First-principles data

Nb2Fe3Co (space group P6_3/mmc) was studied in GAM (remark: doubtful), where its energy of formation equals -0.02 eV per atom. Within r2SCAN, Ca2Cu7Al (space group P-4m2) is found to have a unscreened plasma energy of free electrons of 5.64 eV, a least unscreened plasma energy over polarisations of 5.03 eV, a lowest plasmon of 11.22 eV, a plasmonic quality −ε1/ε2 at 633 nm of 1.8, a sunlight absorbed by an opaque piece of 23 % and a daylight through a 10 nm film of 40 %. Within PET-OMAD-S (machine-learned potential), In6N4PAs (space group P3m1) is found to have an energy of formation of 0.08 eV per atom. Within r2SCAN, K2Cd2O3 (space group P21/c) is found to have a calculated least direct gap of 1.07 eV. Sc4NSe3 (space group Cmmm) was studied in r2SCAN, where its electrons per atom (filled shells, Sc 3d) equals 1.7, its band centre from the Fermi level (filled shells, Sc 3d) equals -3.08 eV, its electrons per atom (filled shells, N 2p) equals 4.3, its band centre from the Fermi level (filled shells, N 2p) equals -4.37 eV, its electrons per atom (filled shells, Se 4p) equals 4.7 and its band centre from the Fermi level (filled shells, Se 4p) equals -4.79 eV. RhPdIn2 (space group P4/mmm) (started as P4/mmm (form 2)) was studied in vdW-DF-cx (remark: doubtful: it includes the strain energy of another functional's geometry), where its energy of formation equals -0.47 eV per atom. NaCuPuTe3 (space group Cmcm) was studied in r²SCAN+rVV10, where its energy above hull equals 35 meV/atom, its cohesive energy equals 3.65 eV/atom and its density equals 6.82 g/cm³. Pt7ZnBi2P2 (space group I4/mmm) was studied in r2SCAN, where its absorption of a small sphere in water (400 to 700 nm) equals 13 μm²/μm³ and its absorption of a small sphere in water (700 to 1350 nm) equals 4.2 μm²/μm³.